Calculated properties

Q: What does HSE06 + SOC give for InP/MgSe (substrate: InP(110))?
A: The valence band lineup (first layer measured from the second layer) is 1.40 eV, the calculated bandgap of the first layer is 1.38 eV and the calculated bandgap of the second layer is 3.53 eV.

Task: estimate the HSE06 + SOC result for Al₀.₅₆₂₅In₀.₄₃₇₅P/Ga₀.₁₂₅Al₀.₈₇₅As (substrate: GaAs(110)).
Answer: valence band lineup (first layer measured from the second layer) -0.338 eV, calculated bandgap of the first layer 2.196 eV and calculated bandgap of the second layer 1.961 eV

Q: What does a dielectric-dependent hybrid + SOC give for β-Al0.5Ga1.5O3/β-Al1.5In0.25Ga0.25O3 on β-Ga2O3(−201) (remark: this method failed a lab check: barrier for holes)?
A: The valence band lineup (first layer measured from the second layer) is 0.160 eV.

Q: What does HSE06 + SOC give for Al₀.₆₂₅Ga₀.₃₇₅As₀.₈₇₅Sb₀.₁₂₅/MgS (substrate: GaAs(110))?
A: The valence band lineup (first layer measured from the second layer) is 2.86 eV, the calculated bandgap of the first layer is 1.55 eV and the calculated bandgap of the second layer is 4.53 eV.